{"formula": "tetragonal O₄PV", "sg": "I4₁/amd, No. 141", "xc": "PBEsol+SOC", "remark": "another spin order may be lower", "magnetic moment per formula unit [μB]": 2.00}
{"formula": "tetragonal intermetallic TiNiPd₂", "sg": "P4/mmm, No. 123", "xc": "r²SCAN", "total spin moment [μB per formula unit]": 0.00}
{"formula": "orthorhombic nickel beryllium silicide Ni₃Be₂Si₄", "sg": "Imm2, No. 44", "xc": "r²SCAN", "net moment m per formula unit [Bohr magnetons]": 0.00}
{"formula": "trigonal titanium cadmium nitride Ti₂Cd₄N", "sg": "P3̄m1, No. 164", "xc": "r²SCAN", "magnetic moment per formula unit [μB]": 0.00}
{"formula": "monoclinic Mg₅N₃O₃Ta", "sg": "Cm, No. 8", "xc": "r2SCAN+rVV10", "net moment [μB/formula unit]": 0.00}
{"formula": "orthorhombic intermetallic Mn₅Co₂Ga", "sg": "Pmn2₁, No. 31", "xc": "r²SCAN", "net moment per formula unit [μB]": 5.93}
{"formula": "trigonal MoSe₂Te₄V₂", "sg": "P3m1, No. 156", "xc": "HSE", "remark": "another spin order may be lower", "magnetic moment [μB/formula unit]": 2.00}
{"formula": "BiSeO2", "sg": "P1", "xc": "r2SCAN+rVV10", "total spin moment [μB per formula unit]": 0.00}
{"formula": "monoclinic rubidium neptunium plutonium sulfide Rb₂NpPuS₄", "sg": "P2/m, No. 10", "xc": "r2SCAN+rVV10", "net moment m per formula unit [Bohr magnetons]": 9.00}
{"formula": "CdI2-type VCl2", "sg": "P-3m1", "xc": "BEEF-vdW", "remark": "in its own antiferromagnetic order", "magnetic moment [μB/formula unit]": 0.00}
{"formula": "trigonal BeMoSSe₂", "sg": "P3m1, No. 156", "xc": "HSE06+D3", "magnetic moment [μB/formula unit]": 0.00}
{"formula": "trigonal cesium lithium indium hydride Cs₂LiInH₆", "sg": "P3̄m1, No. 164", "xc": "r2SCANh", "net moment per formula unit [μB]": 0.00}
{"formula": "tetragonal europium nickel antimonide EuNi₄Sb₂", "sg": "I4/mcm, No. 140", "xc": "GGA-PBEsol", "remark": "another spin order may be lower", "net magnetisation [μB per formula unit]": 6.94}
{"formula": "cubic chromium dihydride (CrH₂)", "sg": "Fm3̄m, No. 225", "xc": "r²SCAN", "remark": "not the ground state; doubtful", "magnetic moment [μB/formula unit]": 3.02}
{"formula": "orthorhombic nickel copper gallium germanide NiCuGaGe", "sg": "Pmc2₁, No. 26", "xc": "r²SCAN", "net moment per formula unit [μB]": 0.00}
{"formula": "GdNbSiN4", "sg": "Fddd", "xc": "r²SCAN", "remark": "the magnetic order is undecided", "magnetic moment [μB per formula unit]": 0.00}